* intermetallic ZrMn6GaSn5 (space group P-6m2, #187), 119Sn Mössbauer spectroscopy: r2SCAN average isomer shift relative to CaSnO3 or SnO2 1.90 mm/s
* tetragonal CuAlSe2(101) covered by TiSi2(001) (Cmcm): r2SCAN+rVV10 (remark: this method failed a lab check: work of separation) interface separation energy 1.20 J/m^2